Q: What does AM05 give for Sc4Ag2MgCu [Amm2] (1 + 1 superlattice)?
A: The average DOS within approximately ±0.4 eV of the Fermi level is 0.991 states/eV per atom.

Q: What does r²SCAN+rVV10 give for C12H13NO4 [P-1, no. 2]?
A: The E_hull is 201 meV atom⁻¹, the cohesive energy (E_coh) is 4.93 eV per atom and the theoretical density is 1.45 g/cc.

Q: What does DFT-r2SCAN give for TlPd6Mg [Fm-3m, no. 225]?
A: The hyperbolic bandwidth is 0.00 eV, the chroma C* is 4, the lightness in CIE L*a*b* colour space is 84, the red–green coordinate a* is -2, the b* color value (+ yellow, − blue) is 4 and the minimum plasma energy over polarizations is 4.71 eV.

Q: What does r²SCAN with spin–orbit coupling give for holes in the valence band of cubic SnRb2I6 (remark: The undoped crystal's own electrons and holes change the coefficient by 10 μV/K or more up to 10¹⁹ per cm³ at 300 K, up to 10²⁰ at 600 K and up to 10²⁰ at 900 K, and the second set's often at heavier doping and lower temperature too. Those values, of which some even have their sign reversed, hang on the gap, and on giving electrons and holes the same relaxation time. r2SCAN usually makes a gap too narrow. HSE06 gives these bands a gap of 0.56 eV)?
A: The thermoelectric power at 300 K and a carrier density of 1e+18 cm⁻³ is 50 μV/K, the thermoelectric power at 300 K and a carrier density of 1e+19 cm⁻³ is 317 μV/K, the thermoelectric power at 300 K and a carrier density of 1e+20 cm⁻³ is 159 μV/K and the thermoelectric power at 300 K and a carrier density of 1e+21 cm⁻³ is 65 μV/K.

Task: estimate the r²SCAN+rVV10 result for GaPSe2S2 [P222, no. 16].
Answer: E_f -0.38 eV per atom

Q: What does DFT-r2SCAN give for Li4BiSc3S8 [R-3m]?
A: The ab-plane effective electron mass is 0.74 m₀ and the c-axis electron effective mass is 1.2 m₀.

Task: estimate the r²SCAN+U result for PdMnY2O6 [P2_1/c, no. 14].
Answer: rms displacement of Y along the a axis at 298 K 0.071 Å, √⟨u_b²⟩ of Y at 298 K 0.063 Å, root-mean-square displacement of yttrium along the c axis at 298 K 0.075 Å, rms displacement of Mn along the a axis at 298 K 0.058 Å, √⟨u_b²⟩ of Mn at 298 K 0.056 Å and root-mean-square displacement of manganese along the c axis at 298 K 0.058 Å

Task: estimate the r²SCAN with HSE06 band edges result for the B vacancy in RbZn4B3O9 [P2/c, no. 13] (defect at 2f (0.5, 0.65, 0.25), synthesis conditions under which it forms most readily) (remark: further charges may be stable).
Answer: defect formation energy of the +2 charge state for EF at the valence band edge 2.45 eV, defect formation energy of the +1 charge state for EF at the valence band edge 3.13 eV, defect formation energy of the 0 charge state for EF at the valence band edge 4.92 eV, defect formation energy of the -1 charge state for EF at the valence band edge 6.76 eV, defect formation energy of the -2 charge state for EF at the valence band edge 9.62 eV and defect formation energy of the -3 charge state for EF at the valence band edge 12.61 eV

Task: estimate the DFT-HSE06 result for VTe2 [P6_3mc, no. 186] (+2.25% biaxial strain parallel to (0001)).
Answer: theoretical E_gap 0.00 eV

Q: What does DFT-r2SCAN give for Y4Ru2Pd [R-3m]?
A: The mean atoms-in-molecules (AIM) charge on Y is 1.46 e, the mean atoms-in-molecules (AIM) charge on Ru is -2.24 e and the mean atoms-in-molecules (AIM) charge on Pd is -1.38 e.

Task: estimate the PET-OMat-S (machine-learned potential) result for InNb2Hf2 [I4/mmm, no. 139].
Answer: wavenumber of the lowest-lying optical phonon at the Brillouin zone centre (negative if imaginary) 81.44 1/cm

Q: What does r²SCAN+U give for KFe(SeO4)2 [R-3]?
A: The density of states effective mass for electrons is 14 m₀, the CB effective density of states at 300 K is 1.3e+21 cm⁻³, the gap to the next-higher conduction band in the same spin channel is 0.00 eV, the effective mass of a hole (m*h) is 6.7 m₀, the mdh* is 8.8 m₀ and the VB effective density of states at 300 K is 6.5e+20 cm⁻³.

Task: estimate the r²SCAN with spin–orbit coupling result for PtNi2Co [P4/mmm, no. 123].
Answer: μ_orb of Co (spins ∥ c) 0.074 μB, μ_orb of Ni (spins ∥ c) 0.051 μB, μ_orb of Pt (spins ∥ c) 0.090 μB, Co orbital moment for magnetization along the a axis 0.093 μB and Pt orbital moment for magnetization along the a axis 0.100 μB

Task: estimate the DFT-r2SCAN result for Ba3NpN4 [Pmn21].
Answer: density of states effective mass for electrons 5.1 m₀, CB effective density of states at 300 K 2.9e+20 cm⁻³, gap to the next-higher conduction band in the same spin channel 0.04 eV, effective mass of a hole (m*h) 0.89 m₀, mdh* 1.1 m₀ and VB effective density of states at 300 K 3.1e+19 cm⁻³

Task: estimate the r²SCAN+U result for a neutral Cr vacancy in CrPO4 [Imma] (site 8g at 0.25 0.13 0.25, Cr-rich).
Answer: change in net magnetic moment 4 μB

Q: What does DFT-r2SCAN give for VSe [P6_3/mmc, no. 194]?
A: The thermal pressure coefficient along the a axis at 300 K is 2.6 MPa/K, the thermal pressure coefficient along the b axis at 300 K is 2.6 MPa/K and the thermal pressure coefficient along the c axis at 300 K is 3.1 MPa/K.